Computed values

With PBE, we obtain for CsTl<sub>4</sub>Cl<sub>5</sub> (space group Cmcm) a total magnetic moment of 0.00 μB/formula unit.